Simulation summary

| formula | method | valence offset (film less substrate) [eV] | conduction offset (film less substrate) [eV] |
|---|---|---|---|
| orthorhombic Cu3AsS4(010) on tetragonal XeF2(110) | r²SCAN+rVV10 with HSE06 band edges | 2.49 | -0.420 |
| hexagonal Na3Sb(0001) on hexagonal WS2(0001) | r²SCAN+rVV10 with HSE06 band edges | 1.08 | 0.466 |